Calculations on Cs3Cd(NO3)I4 (space group Pnma) with r2SCAN+rVV10 yield an average net Bader charge per Cs atom of 0.86 e, an average net Bader charge per Cd atom of 0.79 e, an average net Bader charge per N atom of 0.88 e, an average net Bader charge per I atom of -0.61 e and an average net Bader charge per O atom of -0.60 e.
With DFT-r2SCAN, we obtain for Ca4Pd3 (space group C2/c) an average net Bader charge per Ca atom of 1.29 e and an average net Bader charge per Pd atom of -1.72 e.
With r2SCAN+rVV10, we obtain for C11H18INO6 (space group P21) an average net Bader charge per C atom of 0.57 e, an average net Bader charge per H atom of 0.12 e, an average net Bader charge per O atom of -1.19 e, an average net Bader charge per N atom of -1.31 e and an average net Bader charge per I atom of 0.02 e.
Calculations on Mg4Mo3O12 (magnesium molybdenum oxide) (space group Pnma) with r2SCAN+U yield an average net Bader charge per Mg atom of 1.77 e, an average net Bader charge per Mo atom of 2.66 e and an average net Bader charge per O atom of -1.25 e.
Calculations on the Cu-In compound CuIn (space group Cmcm) with DFT-r2SCAN yield an average net Bader charge per Cu atom of -0.33 e and an average net Bader charge per In atom of 0.33 e.
Calculations on the Ca-Y-Pd-Ag compound CaYPdAg (space group F-43m) with DFT-r2SCAN yield an average net Bader charge per Ca atom of 1.32 e, an average net Bader charge per Y atom of 1.62 e, an average net Bader charge per Pd atom of -1.67 e and an average net Bader charge per Ag atom of -1.27 e.
Calculations on the Sc-Zn-Ga compound Sc2Zn3Ga3 (space group Pmmm) with DFT-r2SCAN yield an average net Bader charge per Sc atom of 1.43 e, an average net Bader charge per Zn atom of -0.35 e and an average net Bader charge per Ga atom of -0.60 e.
With r2SCAN+U, we obtain for K2Cu3ZrF12 (potassium copper zirconium fluoride) (space group C2) an average net Bader charge per K atom of 0.94 e, an average net Bader charge per Cu atom of 1.45 e, an average net Bader charge per Zr atom of 2.86 e and an average net Bader charge per F atom of -0.76 e.
With r2SCAN+rVV10, we obtain for CsSb2Br7 (space group P-1) an average net Bader charge per Cs atom of 0.87 e, an average net Bader charge per Sb atom of 1.42 e and an average net Bader charge per Br atom of -0.53 e.
Calculations on C7H14Cl2O3 (space group Pmn21) with r2SCAN+rVV10 yield an average net Bader charge per C atom of 0.44 e, an average net Bader charge per H atom of 0.06 e, an average net Bader charge per O atom of -1.13 e and an average net Bader charge per Cl atom of -0.25 e.
Calculations on PdIBr (space group P21/c) with r2SCAN+rVV10 yield an average net Bader charge per Pd atom of 0.31 e, an average net Bader charge per I atom of -0.01 e and an average net Bader charge per Br atom of -0.30 e.
Calculations on La6PdTe2 (space group P-62m) with r2SCAN+rVV10 yield an average net Bader charge per La atom of 0.82 e, an average net Bader charge per Pd atom of -1.85 e and an average net Bader charge per Te atom of -1.54 e.
With r2SCAN+rVV10, we obtain for Na2CdPuSe4 (sodium cadmium plutonium selenide) (space group P2/m) an average net Bader charge per Na atom of 0.85 e, an average net Bader charge per Cd atom of 0.90 e, an average net Bader charge per Pu atom of 1.84 e and an average net Bader charge per Se atom of -1.11 e.
Calculations on RbSe2IO8 (space group C2/m) with DFT-r2SCAN yield an average net Bader charge per Rb atom of 0.93 e, an average net Bader charge per Se atom of 2.90 e, an average net Bader charge per I atom of 1.73 e and an average net Bader charge per O atom of -1.06 e.
With DFT-r2SCAN, we obtain for the Y-Sc-Ga compound YSc2Ga2 (space group P4/mbm) an average net Bader charge per Y atom of 1.11 e, an average net Bader charge per Sc atom of 1.38 e and an average net Bader charge per Ga atom of -1.93 e.
Calculations on BaPb2Cl6 (barium lead chloride) (space group P-31m) with r2SCAN+rVV10 yield an average net Bader charge per Ba atom of 1.64 e, an average net Bader charge per Pb atom of 1.35 e and an average net Bader charge per Cl atom of -0.72 e.
With r2SCAN+U, we obtain for Ba2Cu5F14 (barium copper fluoride) (space group C2/c) an average net Bader charge per Ba atom of 1.76 e, an average net Bader charge per Cu atom of 1.43 e and an average net Bader charge per F atom of -0.76 e.
With DFT-r2SCAN, we obtain for RbLa2NbO6 (rubidium lanthanum niobium oxide) (space group C2/m) an average net Bader charge per Rb atom of 0.84 e, an average net Bader charge per La atom of 2.16 e, an average net Bader charge per Nb atom of 2.71 e and an average net Bader charge per O atom of -1.31 e.
With r2SCAN+U, we obtain for LaMn2CmO6 (space group Pmc21) an average net Bader charge per La atom of 2.15 e, an average net Bader charge per Mn atom of 1.80 e, a ⟨q_Bader⟩(Cm) of 2.13 e and an average net Bader charge per O atom of -1.31 e.
Calculations on Mg2ZrTa3N6 (magnesium zirconium tantalum nitride) (space group C2/m) with DFT-r2SCAN yield an average net Bader charge per Mg atom of 1.73 e, an average net Bader charge per Zr atom of 2.12 e, an average net Bader charge per Ta atom of 2.08 e and an average net Bader charge per N atom of -1.97 e.
With r2SCAN+rVV10, we obtain for Tl2SrSe2 (thallium strontium selenide) (space group R-3m) an average net Bader charge per Tl atom of 0.44 e, an average net Bader charge per Sr atom of 1.49 e and an average net Bader charge per Se atom of -1.18 e.
Calculations on Ba2Ca2Ni3C5 (barium calcium nickel carbide) (space group C2/m) with DFT-r2SCAN yield an average net Bader charge per Ba atom of 1.32 e, an average net Bader charge per Ca atom of 1.43 e, an average net Bader charge per Ni atom of -0.18 e and an average net Bader charge per C atom of -1.00 e.
With DFT-r2SCAN, we obtain for the Sc-Nb-Ga compound Sc5NbGa6 (space group C2/m) an average net Bader charge per Sc atom of 1.32 e, an average net Bader charge per Nb atom of 0.35 e and an average net Bader charge per Ga atom of -1.16 e.
Calculations on Ba5Co4MnO14 (barium cobalt manganese oxide) (space group P21) with r2SCAN+U yield an average net Bader charge per Ba atom of 1.61 e, an average net Bader charge per Co atom of 1.57 e, an average net Bader charge per Mn atom of 1.96 e and an average net Bader charge per O atom of -1.16 e.
Calculations on the Ag-Ga-Al compound Ag6GaAl (space group R-3) with DFT-r2SCAN yield an average net Bader charge per Ag atom of -0.24 e, an average net Bader charge per Ga atom of 0.31 e and an average net Bader charge per Al atom of 1.13 e.
Calculations on the Nb-Rh compound Nb5Rh (space group Cmmm) with DFT-r2SCAN yield an average net Bader charge per Nb atom of 0.30 e and an average net Bader charge per Rh atom of -1.50 e.
Calculations on Cs4H2BrCl (space group P2/m) with r2SCAN+rVV10 yield an average net Bader charge per Cs atom of 0.80 e, an average net Bader charge per H atom of -0.77 e, an average net Bader charge per Br atom of -0.82 e and an average net Bader charge per Cl atom of -0.85 e.
Calculations on Ta4Pt5Sn5 (space group I-4) with DFT-r2SCAN yield an average net Bader charge per Ta atom of 1.56 e, an average net Bader charge per Pt atom of -1.74 e and an average net Bader charge per Sn atom of 0.49 e.
Calculations on IrPdZnIn (space group F-43m) with DFT-r2SCAN yield an average net Bader charge per Ir atom of -0.98 e, an average net Bader charge per Pd atom of -0.40 e, an average net Bader charge per Zn atom of 0.55 e and an average net Bader charge per In atom of 0.83 e.
Calculations on C10H11ClO3 (space group Cc) with r2SCAN+rVV10 yield an average net Bader charge per C atom of 0.30 e, an average net Bader charge per H atom of 0.07 e, an average net Bader charge per O atom of -1.15 e and an average net Bader charge per Cl atom of -0.30 e.
Calculations on Y7PS5 (space group C2/m) with DFT-r2SCAN yield an average net Bader charge per Y atom of 1.55 e, an average net Bader charge per P atom of -2.25 e and an average net Bader charge per S atom of -1.72 e.
With DFT-r2SCAN, we obtain for Sc4Ge2C (space group I4/mmm) an average net Bader charge per Sc atom of 1.60 e, an average net Bader charge per Ge atom of -2.09 e and an average net Bader charge per C atom of -2.21 e.